First-principles data

[a thermal average over PBEsol's bands (fitted to HSE06's)] spinel MgSc2Se4: HSE06 conductivity effective mass of electrons = 0.489 m_0